DFT results

- monoclinic GdSb₁₁As₁₂Te₃₆ (Cm, #8): r²SCAN+rVV10 compression modulus 25 GPa
- Hf2V2GeSi (P4mm): r2SCAN interband imaginary permittivity ε″ at 3 eV 17, interband imaginary permittivity ε″ at 5 eV 8.2
- monoclinic AlZn₂Fe₆ (C2/m, #12): r²SCAN + SOC spin magnetization 1.56 T
- orthorhombic Rh₄Hf₃Si₄ (Immm, #71): r2SCAN plasma frequency ωp 3.49 eV, rms band velocity at the Fermi level 3.94 ×10⁵ m/s, ρλ 17.5 ×10⁻¹⁶ Ω m², smallest intraband plasma frequency 2.47 eV, largest intraband plasma frequency 4.50 eV, ρλ product along the best axis 11.0 ×10⁻¹⁶ Ω m²
- orthorhombic GaMg₂PN₄ (Pmn2₁, #31), Fe substituting for Ga: r²SCAN, against HSE06's band edges position of the defect's donor level below E_CBM 3.65 eV, depth of the deepest iron defect level 1.37 eV, acceptor CTL w.r.t. VBM 2.68 eV
- tetragonal ordered Mg₀.₅Cd₀.₅SnP₂ (I4̄, #82): BSE on r²SCAN phosphorus K-edge XANES linear dichroic signal 0.05 Mb, BSE core-exciton binding energy of the first P K-edge peak 0.2 eV
- Al3InSnO8 (Cm): PBEsol average electronic part of the relative permittivity 3.522, zero-frequency electronic refractive index (directional average) 1.877
- type-I clathrate Si: r2SCAN static εr 9.6; vs measured: Si (Fd-3m): static permittivity = 11.7 (300 K)
- rhombohedral ordered Sn₀.₅Ge₀.₅Te (R3̄m, #166): GW (G0W0 from HSE06) theoretical smallest direct gap 0.45 eV, quasiparticle residue at the top of the valence band 0.78, quasiparticle weight at the conduction band minimum 0.78
- orthorhombic Cu₃YPb₂Sr₂O₈ (Pmna, #53): r²SCAN+U electric field gradient Vzz at Y -2.46 ×10²¹ V/m², asymmetry parameter η of the Y EFG tensor 0.30
- orthorhombic CdTlBr₃ (Pnma, #62): r²SCAN+rVV10 mean onsite force constant of the thallium atoms 22 N/m, mean onsite force constant of the cadmium atoms 73 N/m, mean onsite force constant of the bromine atoms 51 N/m
- trigonal ordered Al₀.₂₅Ga₀.₇₅P (P3m1, #156): PET-OMat-S (machine-learned potential) lowest ω_opt(Γ) (< 0 if imaginary) 62.30 cm^-1
- cubic TiP₂O₇ (Pa3̄, #205), electrons as charge carriers: r²SCAN + SOC S at carrier concentration 1e+18 cm⁻³ and T = 300 K -640 uV/K, S at carrier concentration 1e+19 cm⁻³ and T = 300 K -442 uV/K, S at carrier concentration 1e+20 cm⁻³ and T = 300 K -249 uV/K, S at carrier concentration 1e+21 cm⁻³ and T = 300 K -87 uV/K
- tetragonal Al₈Mn₄Lu (I4/mmm, #139): r2SCAN magnetization M 0.00 μ_B/atom
- tetragonal Ta₁₃Zn₁₄S₁₅ (P4̄m2, #115): r2SCAN mean atomic volume 18.5 Å^3/atom
- MgZnGeO4 (P4122): r2SCAN (remark: signs depend on the cell's orientation) linear electro-optic coefficient r41 0.00 pm/V